DFT results

At the SevenNet-l3i5 (machine-learned potential) level, FePb in Cmmm, no. 65 shows a conventional cell volume (12 atoms) of 241.6 Å³.

According to SevenNet-l3i5 (machine-learned potential), RuFe2Pt in P4/mmm (remark: doubtful: it relaxed to a cell whose proportions differ from the given one's by over 8%) has a unit cell volume of 54.05 Å³ and a number of atoms in the cell of 4.

At the DFT (r2SCAN) level, BaMnCr2O8 in C2/m shows a unit cell volume (Z = 2) of 361.4 Å³ and a volume per atom of 15.06 Å³.

At the DFT (r2SCAN) level, MgTi5Rh6 in Immm shows a cell volume of 353.5 Å³, a number of atoms in the cell of 24 and a volume per atom of 14.73 Å³.

At the DFT-PBE level, hexagonal close-packed ruthenium shows a unit-cell volume of 27.58 Å³ and a number of atoms in the cell of 2.

According to vdW-DF3-opt2, NaNbO2 in R3m has a unit cell volume (hexagonal axes) of 132.7 Å³ and a number of formula units Z of 3.

According to Tersoff (force field), R8 germanium (remark: doubtful: this method may have relaxed the cell to another structure than the given one) has a volume of the conventional unit cell (hexagonal axes) of 503.6 Å³ and a number of atoms in the cell of 24.

At the r2SCAN+U level, K2Tl2Ni3Cl10 in I4/mmm, no. 139 shows a volume of the unit cell of 813.3 Å³ and a number of formula units Z of 2.